DFT results

r²SCAN predicts that Zn4Al4Mo3O16 (P6_3mc) has a unit-cell volume (Z = 2) of 554.0 Å³.

r²SCAN+rVV10 gives Zr4BN3 (Pm-3m) a conventional cell volume of 100.4 Å³ and a number of formula units Z of 1.

HSE06 predicts that Nb5Co (P2/m) has a unit cell volume of 98.76 Å³ and a number of atoms in the cell of 6.

MACE-MPA-0 (machine-learned potential) predicts that PdCu4Ni2 (P-1) has a cell volume (Z = 1) of 85.54 Å³.

r²SCAN predicts that CuZnSc2GaO6 (P2/m) has a volume of the conventional unit cell of 260.7 Å³ and a number of atoms in the cell of 22.

GFN1-xTB (tight binding) gives InGa3N3As (Cm) a unit-cell volume of 253.4 Å³ and a number of formula units Z of 2.

r²SCAN predicts that Er2Ru2Sn (Cmmm) has a cell volume V (Z = 2) of 220.5 Å³.

HSE06+D3(BJ) predicts that SnZr3SSe7 (P3m1) has a unit-cell volume (Z = 1) of 283.8 Å³.

GGA-PBEsol predicts that fcc Cu has a cell volume V (4 atoms) of 45.80 Å³ and a volume per atom of 11.45 Å³.

GGA-PBEsol predicts that V2MoOs (Fm-3m) has a unit cell volume (16 atoms) of 217.9 Å³.

rVV10 gives TaWS2Se2 (P-3m1) a volume of the conventional unit cell (12 atoms) of 248.1 Å³ and a volume per atom of 20.67 Å³.

r²SCAN predicts that MgHgTe2 (I-42d) has a unit cell volume (16 atoms) of 554.9 Å³.

PET-OMat-S (machine-learned potential) gives PdFe (R-3m) a unit cell volume (hexagonal axes, 6 atoms) of 83.28 Å³.

r²SCAN predicts that Ca2NiSi2 (C2/m) has a conventional cell volume (Z = 4) of 402.2 Å³.

GGA-PBEsol gives Ta3WMn2 (P4/mmm) a cell volume V (Z = 1) of 89.05 Å³.

GGA-PBEsol gives Ba4Pd3PtTe4 (C2) a unit cell volume of 678.1 Å³ and a number of formula units Z of 2.